La3Cu2Zn2As4 (P-3m1, trigonal) / DFT-r2SCAN / mean Bader effective charge Q_B of La: 1.48 e / mean Bader effective charge Q_B of Cu: -0.32 e / mean Bader effective charge Q_B of Zn: 0.52 e / mean Bader effective charge Q_B of As: -1.21 e
CsTlHgS2 (P2/c) / r2SCAN+rVV10 / mean Bader effective charge Q_B of Cs: 0.82 e / mean Bader effective charge Q_B of Tl: 0.46 e / mean Bader effective charge Q_B of Hg: 0.41 e / mean Bader effective charge Q_B of S: -0.85 e
TaIr2Pd (P4/mmm, tetragonal) / DFT-r2SCAN / mean Bader effective charge Q_B of Ta: 1.74 e / mean Bader effective charge Q_B of Ir: -0.71 e / mean Bader effective charge Q_B of Pd: -0.32 e
C2PN3Cl4 (Cmcm, orthorhombic) / r2SCAN+rVV10 / mean Bader effective charge Q_B of C: 1.41 e / mean Bader effective charge Q_B of P: 3.31 e / mean Bader effective charge Q_B of N: -1.52 e / mean Bader effective charge Q_B of Cl: -0.39 e